Calculated properties

Compound; Symmetry; Theory; Result
CsRbKIrBr6; F-43m; AM05; "unit cell volume (40 atoms) 1414 Å³; volume per atom 35.36 Å³"
B2 PdSc; -; r²SCAN; "volume of the unit cell 35.74 Å³; number of formula units Z 1"
F4PdRb2; P4/mmm; r²SCAN; "conventional cell volume 146.0 Å³; number of formula units Z 1"
Cu7Dy3Si4; C2/m; r²SCAN; "conventional cell volume 433.2 Å³; number of atoms in the cell 28"